Simulation summary

With PBE, we obtain for Mg<sub>3</sub>Zn<sub>4</sub>O<sub>7</sub> in R3m a volume of the conventional unit cell (hexagonal axes, Z = 3) of 517.3 Å³.
Calculations on Sr3CuAu3 in C2/m with r²SCAN yield a volume of the conventional unit cell of 759.1 Å³ and a number of atoms in the cell of 28.
Calculations on half-Heusler titanium nickel tin with rev-vdW-DF2 yield a volume of the conventional unit cell (Z = 4) of 211.3 Å³ and a volume per atom of 17.61 Å³.
Calculations on Mg<sub>2</sub>InN in R-3m with HSE12+SOC yield a volume of the conventional unit cell (hexagonal axes, 12 atoms) of 204.3 Å³ and a volume per atom of 17.03 Å³.
Calculations on Sb<sub>3</sub>GaSe<sub>4</sub>Te<sub>2</sub> in Cm with LDA (remark: doubtful: this method may have relaxed the cell to another structure than the given one) yield a volume of the conventional unit cell (Z = 2) of 533.2 Å³.
With HSE06, we obtain for HgCu<sub>2</sub>SiS<sub>2</sub>Se<sub>2</sub> in Fmm2 a volume of the conventional unit cell (Z = 4) of 676.2 Å³.
Calculations on rock-salt lithium bromide with r²SCAN yield a volume of the conventional unit cell (8 atoms) of 164.6 Å³.
With r²SCAN, we obtain for IrS2 in Pa-3 a volume of the conventional unit cell of 187.1 Å³ and a number of atoms in the cell of 12.
With r²SCAN, we obtain for MgHfPt in Pnma a volume of the conventional unit cell of 225.7 Å³ and a number of formula units Z of 4.
Calculations on Sc<sub>2</sub>Ge in P-3m1 with LDA yield a volume of the conventional unit cell (3 atoms) of 69.84 Å³.
With MACE-MPA-0 (machine-learned potential), we obtain for Nb3Mo2WC2N4 in Cm a volume of the conventional unit cell (Z = 2) of 256.7 Å³.
Calculations on HfIr<sub>2</sub>Ga in I4/mmm with MS0 yield a volume of the conventional unit cell of 121.8 Å³ and a number of atoms in the cell of 8.
With MACE-MPA-0 (machine-learned potential), we obtain for La<sub>2</sub>LuNi<sub>2</sub> in Cmmm a volume of the conventional unit cell (10 atoms) of 244.1 Å³.
Calculations on TlAgSe in P4/nmm with r²SCAN yield a volume of the conventional unit cell of 155.2 Å³ and a number of formula units Z of 2.
With MACE-MPA-0 (machine-learned potential), we obtain for TiNbRu<sub>2</sub> in P4/mmm a volume of the conventional unit cell (4 atoms) of 61.20 Å³.
With MACE-MPA-0 (machine-learned potential), we obtain for CsCl-type CaCd a volume of the conventional unit cell of 57.24 Å³, a number of formula units Z of 1 and a volume per atom of 28.62 Å³.
With r²SCAN, we obtain for Eu<sub>3</sub>Ti<sub>2</sub>O<sub>5</sub> in Immm a volume of the conventional unit cell of 284.0 Å³ and a number of atoms in the cell of 20.
Calculations on Mg<sub>4</sub>PBr<sub>5</sub> in P-62m with PET-OMAD-S (machine-learned potential) yield a volume of the conventional unit cell of 279.3 Å³ and a number of formula units Z of 1.
With CHGNet 0.3.0 (machine-learned potential), we obtain for LuPb<sub>2</sub>VO<sub>6</sub> in P4/mmm a volume of the conventional unit cell (Z = 1) of 139.4 Å³ and a volume per atom of 13.94 Å³.
With LDA, we obtain for TaNiAs in Pnma a volume of the conventional unit cell (Z = 4) of 162.0 Å³.
With HSE06, we obtain for ilmenite-type NiMnO<sub>3</sub> a volume of the conventional unit cell (hexagonal axes) of 281.4 Å³, a number of formula units Z of 6 and a volume per atom of 9.380 Å³.
With r²SCAN, we obtain for bismuth zirconate in P2<sub>1</sub> a volume of the conventional unit cell (44 atoms) of 634.0 Å³.
Calculations on BaZn in Pm-3m with MACE-MPA-0 (machine-learned potential) yield a volume of the conventional unit cell (2 atoms) of 69.14 Å³.
With PET-OMat-S (machine-learned potential), we obtain for zirconia in P3<sub>1</sub>21 a volume of the conventional unit cell of 230.9 Å³ and a number of formula units Z of 3.